* AlB7N4P4 (No. 8): DFT (LDA) average DOS within approximately ±0.4 eV of the Fermi level 0.089 states/eV per atom
* CsCuCdTe2 (Cmme): DFT-r2SCAN static dielectric constant 10.1
* junitoite (CaZn2Si2O7·H2O), neutral calcium vacancy, Ca-rich conditions: DFT-r2SCAN ΔM_net 0.0 Bohr magnetons
* Sc6SbSe4 (No. 63): DFT-r2SCAN ρ 4.99 g cm⁻³, signed distance to the hull of all other phases (positive above) 43 meV/atom, cohesive energy (E_coh) 4.88 eV atom⁻¹, density of states at the Fermi level 0.70 per eV per atom